DFT results

Formula; Symmetry; System; experimental value; Method; Remark; Result
amorphous Si48Al32Y20 oxide; -; -; -; r²SCAN+rVV10; a learned potential made the glass; "specific heat capacity in the harmonic approximation at 100 K 0.235 J/(g K); specific heat capacity in the harmonic approximation at 150 K 0.369 J/(g K); specific heat capacity in the harmonic approximation at 200 K 0.481 J/(g K); specific heat capacity in the harmonic approximation at 250 K 0.573 J/(g K); specific heat capacity in the harmonic approximation at 300 K 0.647 J/(g K); specific heat capacity in the harmonic approximation at 400 K 0.755 J/(g K)"
SnO; Cmce; -; SnO (romarchite, P4/nmm): formation enthalpy -280.71 kJ/mol; r²SCAN+rVV10; -; heat of formation -1.3 eV/atom
CaCuAs; P63/mmc; -; -; r²SCAN; -; r²SCAN adsorption energy difference ΔE_H* − ΔE_Cl* 1.79 eV
Cu2NiIn; Pnma; -; -; r²SCAN; -; "density 9.01 g/cm^3; decomposition energy ΔEd (compound minus competing phases) 51 meV/atom; cohesive energy Ec 3.77 eV/atom; total density of states (TDOS) at EF 0.41 per eV per atom"
Ag2ZnSnS4; I-42m; Al on Zn's site, in the growth that favours it most; -; r²SCAN with HSE06 band edges; -; "formation energy in the +1 charge state with the Fermi level at the valence band maximum -0.39 eV; formation energy in the 0 charge state with the Fermi level at the valence band maximum 0.93 eV; formation energy in the -1 charge state with the Fermi level at the valence band maximum 2.78 eV"
Ca8Bi4H2O; I4/mmm; -; -; r²SCAN+rVV10; -; "average Bader volume per Ca atom 14.8 Å³; average Bader volume per Bi atom 53.5 Å³; average Bader volume per O atom 16.7 Å³; average Bader volume per H atom 11.0 Å³"
Hf2V3Cr; R-3m; -; -; r²SCAN; -; "average QTAIM charge of Hf 0.99 e; average QTAIM charge of V -0.33 e; average QTAIM charge of Cr -1.00 e"
NaSn2F5; P42/nbc; -; -; r²SCAN; -; bulk modulus B0 23 GPa
LaCF; C2/m; -; -; r²SCAN+rVV10; -; average volume per atom 16 Å³/atom
La2Zr2O7; Cmc21; (010) surface plane, LaO termination above O; -; r²SCAN; -; "surface relaxation Δz of the outer O atoms (relative to the slab center, outward positive) -0.07 Å; surface relaxation Δz of the outer La atoms (relative to the slab center, outward positive) -0.77 Å"
TlAgSnS3; Pnma; -; -; r²SCAN; -; "thallium electric field gradient (Vzz) -15.1 ×10²¹ V/m²; asymmetry parameter of the electric field gradient at Tl 0.86; silver electric field gradient (Vzz) 18.6 ×10²¹ V/m²; asymmetry parameter of the electric field gradient at Ag 0.44; tin electric field gradient (Vzz) -6.42 ×10²¹ V/m²; asymmetry parameter of the electric field gradient at Sn 0.40"
Ca2Rh4ZnSb3; P-4m2; -; -; r²SCAN; -; "plasma frequency ωp 3.67 eV; √⟨v_F²⟩ 4.56 ×10⁵ m/s; resistivity–mean free path product (ρλ) 17.8 ×10⁻¹⁶ Ω m²; lowest Drude plasma frequency 3.31 eV; largest intraband plasma frequency 3.84 eV; resistivity–mean free path product along the best axis 16.1 ×10⁻¹⁶ Ω m²"
Sr2RhAu; P21/m; -; -; r²SCAN; -; "elastic constant C11 70.6 GPa; elastic constant C12 38.8 GPa; elastic constant C13 27.2 GPa; elastic constant C22 65.8 GPa; elastic constant C23 28.8 GPa; elastic constant C33 65.1 GPa"
Y2PdZnO6; R-3; -; -; r²SCAN; -; electron effective mass 2.19 m_0
GaAlSSe2; Cc; -3% biaxial strain in the (001) plane; -; PET-MAD-S 1.6 (machine-learned potential); -; average volume per atom 23 Å³/atom
MgHf2Zr2; C2/c; -; -; r²SCAN; -; Fermi-level density of states 0.97 per eV per atom
TlSmP2Se6; P21; -; -; r²SCAN+rVV10; -; "electron occupation of the 6s subshell per thallium atom 2.0; occupied Tl 6s band centre relative to the VBM -4.01 eV; electron occupation of the 6p subshell per thallium atom 1.0; electron occupation of the 5d subshell per samarium atom 1.8; electron occupation of the 3p subshell per phosphorus atom 3.0; electron occupation of the 4p subshell per selenium atom 4.4"
β-K2CO3; -; substitutional Cl impurity at the O site, Wyckoff position 8f (0.17, 0.4, 0.69), at the chemical potential limit most favorable to the defect; -; r²SCAN with HSE06 band edges; -; formation energy with the Fermi level at midgap 3.15 eV
largely disordered Zn3Ir on amorphous Al2O3 with 4.5 O/nm² between them; -; -; -; r²SCAN with HSE06 band edges; "a learned potential made the glass; doubtful"; hole Schottky barrier 3.428 eV
C15 LaRh2; Fd-3m; -; -; PBEsol; -; density of states N(E) averaged over approximately EF ± 0.2 eV 0.501 states/eV per atom
Ni5Pt2Cu; I4/mmm; -; -; r²SCAN; -; mean imaginary part of the interband dielectric function from 800 to 2500 nm 47
Nb8Ta3W; C2/m; -; -; SevenNet-l3i5 (machine-learned potential); -; "polycrystalline transverse sound velocity 1.389 km s⁻¹; Debye temperature (elastic) 178.9 K"
Ba2FeCl6; P21/c; -; -; r²SCAN+U+rVV10; -; "average Bader volume per Ba atom 25.6 Å³; average Bader volume per Fe atom 10.9 Å³; average Bader volume per Cl atom 30.4 Å³"
K2TiF6; P-3m1; p-type conduction; -; HSE06+SOC; The holes are so heavy that they may hop rather than move in bands, which the calculation assumes; "peak τ-scaled power factor σS²/τ at 300 K 17 ×10¹⁰ W/(m K² s); peak τ-scaled power factor σS²/τ at 600 K 19 ×10¹⁰ W/(m K² s); peak τ-scaled power factor σS²/τ at 900 K 20 ×10¹⁰ W/(m K² s)"
LiCa2MnH6; Fm-3m; -; -; r²SCAN; -; heat of formation -0.5 eV/atom
Zr2Nb2Ru; I4/mmm; -; -; r²SCAN; -; theoretical E_gap 0.0 eV
CaAu2; Imma; (101) surface, ending in 2 Au over Ca; -; r²SCAN; -; surface relaxation Δz of the outer Au atoms (relative to the slab center, outward positive) -0.03 Å
Cs4AmO6; R-3c; -; -; r²SCAN; -; "hole effective density of states (Nv) at 300 K 1.6e+20 per cm³; energy offset ΔE to the next same-spin valence band 0.10 eV; splitting between the highest spin-up and highest spin-down valence states 0.02 eV"
LuCuSi; P63mc; -; -; r²SCAN; -; lowest optical phonon frequency at Γ (imaginary shown as negative) 98.48 1/cm
Co2Ag2Cu3; Cm; -; -; HSE06; -; theoretical E_gap 0.0 eV
Ca4NAsTe; Cmcm; -; -; r²SCAN; -; average volume per atom 25 Å³/atom
La2TiRh3Ge4; P-4m2; -; -; r²SCAN; -; ρλ figure of merit along the worst transport axis 36.0 ×10⁻¹⁶ Ω m²